Computed values

Compound	Space group	Functional	Remark	Magnetization M [μ_B/atom]
AcIr	#221	DFT (PBE)	-	0.0
TlSe-type In₀.₅Ga₀.₅Se	-	r²SCAN+rVV10	-	0.0
NaNbSi₂O₇·3H₂O	#1	DFT (r2SCAN)	-	0.0
Li2ScInBr6	P21	r²SCAN+rVV10	-	0.0
Mg₂NCl	#166	hybrid DFT (HSE06)	-	0.0
MnTiN	#129	DFT (r2SCAN)	-	0.0
SrMg₂Pd	#63	DFT (r2SCAN)	-	0.0
HgTa2S4	R-3m	DFT (r2SCAN)	the magnetic order is undecided	0.1
Ra₃BaO₄	#187	DFT (r2SCAN)	-	0.0
LuHg₂F₇	#44	DFT (r2SCAN)	-	0.0
LiCuGa₂Se₄	#82	r²SCANh	-	0.0
Ca(O₂)₂	#65	DFT (r2SCAN)	-	0.0
K7CuF9	C2/m	DFT (r2SCAN)	-	0.0
ThIF₃	#11	r²SCAN+rVV10	-	0.0
NaSnO(PO₄)	#15	DFT (LDA)	-	0.0
Al₄BAs₅	#82	HSEsol	-	0.0